Simulation summary

Compound & Space group & Theory & Result \\
\hline
HfTaTi2O8 & C2/m & r²SCAN & unit-cell volume (Z = 2) 273.3 Å³ \\
cubic GaRhHfMg & F-43m & PBEsol & unit cell volume (16 atoms) 262.8 Å³; volume per atom 16.43 Å³ \\